CdZn5SeTe5 (P3m1)
functional: PET-OMAD-S (machine-learned potential)
conventional cell volume: 336.4 Å³
number of formula units Z: 1
volume per atom: 28.04 Å³

Tl2AlZn3Y3La3 (Imm2, no. 44)
functional: vdW-DF
unit cell volume: 670.1 Å³
number of atoms in the cell: 24

Ge2Sb2Te5 (Cm, no. 8)
functional: DFT (PBEsol)
unit cell volume (Z = 2): 538.4 Å³

Al3GaNi2 (P-4m2, no. 115)
functional: r2SCAN meta-GGA
conventional cell volume: 89.22 Å³
number of atoms in the cell: 6
volume per atom: 14.87 Å³

AlCdCuTe3 (Cm, no. 8)
functional: HSE06+D3
unit-cell volume: 341.6 Å³
number of formula units Z: 2
volume per atom: 28.47 Å³

SnNbTa (I4mm, no. 107)
functional: SevenNet-l3i5 (machine-learned potential)
unit cell volume: 116.2 Å³
number of atoms in the cell: 6
volume per atom: 19.37 Å³

MoNbCN (Pmn21, no. 31)
functional: DFT (PBE)
volume of the conventional unit cell (8 atoms): 84.18 Å³

SnSr6S8 (Fm-3m, no. 225)
functional: TM
cell volume V (Z = 4): 1686 Å³
volume per atom: 28.10 Å³

rock-salt SrTe (Fm-3m)
functional: r2SCAN meta-GGA
cell volume V: 302.2 Å³
number of atoms in the cell: 8

NbN (P-6m2, no. 187)
functional: r2SCAN meta-GGA
conventional cell volume (8 atoms): 91.36 Å³

La3ScSe4O4 (C2)
functional: MACE-MPA-0 (machine-learned potential)
volume of the conventional unit cell: 472.8 Å³
number of formula units Z: 2

CuAgPb2S2F2 (P-4m2, no. 115)
functional: r2SCAN meta-GGA
cell volume: 144.7 Å³
number of atoms in the cell: 8
volume per atom: 18.09 Å³

Mo2WTaSe8 (P-6m2, no. 187)
functional: r2SCAN+rVV10
cell volume (12 atoms): 253.4 Å³
volume per atom: 21.12 Å³

Al2B4N3Sb3 (Amm2, no. 38)
functional: rev-vdW-DF2
remark: doubtful: it relaxed to a cell whose proportions differ from the given one's by over 8%
unit cell volume (24 atoms): 385.2 Å³
volume per atom: 16.05 Å³

AsO (P-1, no. 2)
functional: rVV10
unit cell volume (Z = 2): 63.77 Å³

BeGe20Si10N40 (Pm, no. 6)
functional: r2SCAN meta-GGA
unit cell volume (Z = 1): 814.4 Å³

FeTa2Si2 (P4/mbm, no. 127)
functional: r2SCAN meta-GGA
volume of the unit cell (Z = 2): 141.0 Å³

Ga2ZrHf (Amm2, no. 38)
functional: r2SCAN meta-GGA
volume of the conventional unit cell: 150.8 Å³
number of formula units Z: 2

TaNb8 (I4/mmm)
functional: DFT (PBEsol)
unit cell volume: 315.4 Å³
number of formula units Z: 2
volume per atom: 17.52 Å³

CuHfSi2 (P4/nmm, no. 129)
functional: r2SCAN meta-GGA
unit-cell volume: 120.6 Å³
number of formula units Z: 2

Cu2Pt (P-3m1, no. 164)
functional: PBEsol+SOC
cell volume: 38.43 Å³
number of atoms in the cell: 3

TmDyNa2Te4 (P2/m, no. 10)
functional: r2SCAN+rVV10
cell volume (Z = 1): 244.7 Å³

CaCO3 (R32, no. 155)
functional: DFT (PBEsol)
unit cell volume (hexagonal axes): 184.8 Å³
number of atoms in the cell: 15

GaAg2BSSe3 (P1, no. 1)
functional: MACE-MPA-0 (machine-learned potential)
cell volume V (8 atoms): 175.0 Å³

Zn2HgMgTe4 (P-4m2, no. 115)
functional: HISS
volume of the conventional unit cell: 249.6 Å³
number of atoms in the cell: 8
volume per atom: 31.20 Å³

In3Y2La (P4/mmm, no. 123)
functional: WC
cell volume V (Z = 1): 161.2 Å³
volume per atom: 26.87 Å³

In2Te5 (Cmc21, no. 36)
functional: PBE+D3(BJ)
volume of the unit cell (Z = 4): 937.5 Å³

HfSrSb6 (Cm, no. 8)
functional: RPBE
cell volume: 491.8 Å³
number of formula units Z: 2
volume per atom: 30.74 Å³

ZnNiLa4 (F-43m, no. 216)
functional: r2SCAN meta-GGA
unit cell volume (Z = 16): 2702 Å³

ZrReS2Te2 (P-6m2)
functional: PBE+D3(BJ)
unit cell volume (6 atoms): 130.7 Å³
volume per atom: 21.78 Å³

half-Heusler BiNiY
functional: DFT (PBEsol)
conventional cell volume: 260.9 Å³
number of formula units Z: 4

SnNa3K3Br8 (R-3m, no. 166)
functional: r2SCAN+rVV10
unit cell volume (hexagonal axes): 1436 Å³
number of formula units Z: 3
volume per atom: 31.91 Å³